Simulation summary

## Y-Zn-In compound Y6Zn2In (space group Immm, No. 71)
r²SCAN results
E_above_hull: 19 meV/atom
cohesive energy per atom: 3.67 eV atom⁻¹
density of states at the Fermi level: 0.76 per eV per atom
band-structure Sommerfeld coefficient γ_band: 16.20 mJ/(mol K²)
mass density: 5.20 g/cc

## Rb2CaNpO6 (rubidium calcium neptunium oxide) (space group Fm-3m, No. 225)
r²SCAN results
E_above_hull: 90 meV/atom
cohesive energy per atom: 4.97 eV atom⁻¹
density of states at the Fermi level: 0.91 per eV per atom
band-structure Sommerfeld coefficient γ_band: 21.4 mJ/(mol K²)
mass density: 5.55 g/cc
ΔE_f with SOC: -2.540 eV atom⁻¹

## MnTa2Te4 (manganese tantalum telluride) (space group C2/m, No. 12)
r²SCAN results
E_above_hull: 52 meV/atom
cohesive energy per atom: 4.45 eV atom⁻¹
density of states at the Fermi level: 0.30 per eV per atom
band-structure Sommerfeld coefficient γ_band: 4.97 mJ/(mol K²)
mass density: 8.85 g/cc
ΔE_f with SOC: -0.414 eV atom⁻¹

## Sc-Co-Ni-In compound ScCoNiIn (space group F-43m, No. 216)
r²SCAN results
E_above_hull: 23 meV/atom
cohesive energy per atom: 4.32 eV atom⁻¹
density of states at the Fermi level: 0.36 per eV per atom
band-structure Sommerfeld coefficient γ_band: 3.44 mJ/(mol K²)
mass density: 7.55 g/cc